Calculated properties

SnBa₂S₄ (space group P2₁/c, No. 14) by r2SCAN+rVV10 -> C_v(50 K) 65.8 J/(mol K), C_v(100 K) 114.1 J/(mol K), C_v(200 K) 151.2 J/(mol K), C_v(298 K) 163.1 J/(mol K), C_v(600 K) 171.5 J/(mol K), C_v(1000 K) 173.6 J/(mol K)
VRbSe₂ (space group Fddd, No. 70) by r2SCAN+rVV10 -> C_v(50 K) 48.0 J/(mol K), C_v(100 K) 71.2 J/(mol K), C_v(200 K) 88.8 J/(mol K), C_v(298 K) 94.4 J/(mol K), C_v(600 K) 98.4 J/(mol K), C_v(1000 K) 99.2 J/(mol K)
MnBaP₂S₈ (space group P3̄, No. 147) by DFT-r2SCAN -> C_v(50 K) 70 J/(mol K), C_v(100 K) 149 J/(mol K), C_v(200 K) 228 J/(mol K), C_v(298 K) 260 J/(mol K), C_v(600 K) 288 J/(mol K), C_v(1000 K) 295 J/(mol K)
Fe2O2(TeO3) (space group P21/c) by r2SCAN+U -> C_v(50 K) 20.8 J/(mol K), C_v(100 K) 61.6 J/(mol K), C_v(200 K) 123.2 J/(mol K), C_v(298 K) 154.4 J/(mol K), C_v(600 K) 185.6 J/(mol K), C_v(1000 K) 194.4 J/(mol K)
C₆H₈MnO₄S₂ (space group P2₁2₁2, No. 18) by r2SCAN+rVV10 -> C_v(50 K) 48 J/(mol K), C_v(100 K) 105 J/(mol K), C_v(200 K) 176 J/(mol K), C_v(298 K) 231 J/(mol K), C_v(600 K) 349 J/(mol K), C_v(1000 K) 424 J/(mol K)
Er(SeO3)F (space group P21/c) by DFT-r2SCAN -> C_v(50 K) 23.4 J/(mol K), C_v(100 K) 56.4 J/(mol K), C_v(200 K) 97.2 J/(mol K), C_v(298 K) 117.6 J/(mol K), C_v(600 K) 139.2 J/(mol K), C_v(1000 K) 145.8 J/(mol K)
RbSb₂F₇ (space group P2₁/c, No. 14) by r2SCAN+rVV10 -> C_v(50 K) 71 J/(mol K), C_v(100 K) 133 J/(mol K), C_v(200 K) 194 J/(mol K), C_v(298 K) 219 J/(mol K), C_v(600 K) 241 J/(mol K), C_v(1000 K) 246 J/(mol K)
ScCrV2O6 (space group P1) by r2SCAN+U -> C_v(50 K) 11 J/(mol K), C_v(100 K) 53 J/(mol K), C_v(200 K) 138 J/(mol K), C_v(298 K) 185 J/(mol K), C_v(600 K) 230 J/(mol K), C_v(1000 K) 242 J/(mol K)